Simulation summary

- Cu$_{2}$MgGeSe$_{4}$ [I$\bar{4}$2m, No. 121]: r2SCAN hole eff. mass (ab plane) 0.70 m_e, hole mass parallel to the c-axis 0.84 m_e
- Na$_{3}$In$_{3}$SnO$_{8}$ [R$\bar{3}$m, No. 166]: r2SCAN average Na Bader charge 0.88 e, average In Bader charge 1.90 e, average Sn Bader charge 2.46 e, average O Bader charge -1.35 e
- Ca$_{2}$Pd$_{4}$InGe$_{3}$ [P$\bar{4}$m2, No. 115]: r2SCAN reflectance at 450 nm 52 %, reflectance at 550 nm 70 %, reflectance at 633 nm 71 %, reflectance at 650 nm 70 %
- Mg$_{3}$ZnGa$_{12}$ [P4/mmm, No. 123]: r2SCAN shear modulus μ 6.4 GPa, Young's modulus E 18.6 GPa, Poisson ratio (ν) 0.45, ρ 5.75 g/cm^3, bulk modulus (K) 59.6 GPa, universal elastic anisotropy (A$_{U}$) 9.3
- F-43m CdSe(110) on F-43m CuI(110): r2SCAN+rVV10 with HSE06 band edges E$_{v}$(CdSe) - E$_{v}$(CuI) -0.621 eV, E$_{c}$(CdSe) - E$_{c}$(CuI) -1.79 eV
- LaRhPdGe2 [P4/nmm]: r2SCAN plasma frequency ω$_{p}$ 4.44 eV, rms electron group velocity at E$_{F}$ 5.01 ×10⁵ m/s, λ × ρ$_{0}$ 13.0 ×10⁻¹⁶ Ω m², lowest Drude plasma frequency 2.91 eV, plasma frequency along the direction where it is highest 5.04 eV, product of resistivity and electron mean free path along the most favourable axis 10.2 ×10⁻¹⁶ Ω m²
- A15 Cr$_{3}$Pt [Pm$\bar{3}$n, No. 223]: r2SCAN D(E) averaged from about 0.4 eV below to about 0.4 eV above E$_{F}$ 1.288 states/eV per atom
- Mg$_{4}$TaPd$_{5}$ [P4/mmm, No. 123]: r2SCAN mean atomic volume 16 Å³/atom
- chalcostibite CuSbS$_{2}$ [Pnma, No. 62], (010) face, CuSbS$_{2}$ termination above CuSbS$_{2}$, from the bulk band edges: r2SCAN+rVV10 surface IP 5.1 eV [experiment: CuSbS2 (Pnma): surface ionisation energy = 4.98 eV (XPS)]
- AgRu [P4/mmm, No. 123]: SevenNet-l3i5 (machine-learned potential) mean atomic volume 16 Å³/atom
- Ru3Pd on amorphous HfO2: r2SCAN (remark: a learned potential made the glass) Φ$_{m}$ of the separated electrode 4.532 eV, unrelaxed work of adhesion 1.767 J/m²
- Ba$_{4}$PtTi$_{2}$O$_{10}$ [Cmce, No. 64], antisite Pt on the Ba sublattice (PtBa), Wyckoff position 8f (0, 0.23, 0.1): r2SCAN with HSE06 band edges number of unpaired electrons per defect of charge +2 0.00, number of unpaired electrons per defect of charge +1 1, number of unpaired electrons per defect of charge 0 0.00, number of unpaired electrons per defect of charge -2 0.00
- La3CuGeS7 [P63], Zr on La's site: HSE06 E(+1/0) - E$_{VBM}$ 2.01 eV, E$_{CBM}$ - E(+1/0) 0.70 eV, E(0/-3) - E$_{VBM}$ 2.48 eV, E$_{CBM}$ - E(0/-3) 0.23 eV
- Hg$_{3}$Se$_{2}$F$_{2}$ [I2$_{1}$3, No. 199]: r2SCAN energy above the ground-state hull 0.0 meV per atom, atomization energy per atom 2.07 eV atom⁻¹, ρ 8.79 g/cm^3, ΔH$_{f}$ (incl. SOC) -0.895 eV atom⁻¹
- AcAg$_{2}$ [P6/mmm, No. 191]: r2SCAN computed electronic band gap E$_{g}$ with SOC included 0.00 eV
- Ba$_{2}$CaZn$_{3}$F$_{12}$ [R$\bar{3}$m, No. 166]: r2SCAN energy above the ground-state hull 100 meV per atom, atomization energy per atom 4.49 eV atom⁻¹, ρ 4.78 g/cm^3